Computed values

Crystal, Symmetry, System, Theory, Total magnetic moment change ΔM upon vacancy formation [μ_B]
Al3AgAs2Te2, P-4m2, V_Al^0, r2SCAN meta-GGA, 0.00
NiSi3P4, I-42m, V_Si^0, r2SCAN meta-GGA, 0.00
PbBe4HfO7 (lead beryllium hafnium oxide), P6_3mc, V_O^0, r2SCAN meta-GGA, 0.00
LaPdCuSi2 (lanthanum palladium copper silicide), I-4m2, V_Pd^0, r2SCAN meta-GGA, 0.00
lithium nickel silicate, Pmn2_1, V_Ni^0, r2SCAN+U, 2
Y2IrO6, P321, neutral O vacancy, r2SCAN meta-GGA, 1.99
Pb4PtIr3O14 (lead platinum iridium oxide), R-3m, V_O^0, GGA-PBEsol, 0.00
CoCs2Te3O12, R-3m, V_O^0, r2SCAN+U, 0.00
Sr3Ag4Ge4, Immm, neutral Sr vacancy, r2SCAN meta-GGA, 0.00